monoclinic MnTiVSe4 (Cm, monoclinic) by r2SCAN => unit cell volume 285.2 Å³, number of formula units Z 2
Mn4Fe2Pd2CoNi3 (I4mm) by PBEsol => cell volume (24 atoms) 295.0 Å³, volume per atom 12.29 Å³